Calculated properties

At the DFT-r2SCAN level, SmGd3Al4O12 (space group Pm, No. 6) shows a net magnetisation (Sm-4f moments not included) of 7 μB per formula unit and a magnetic polarization J without the 4f moments of samarium of 0.39 T.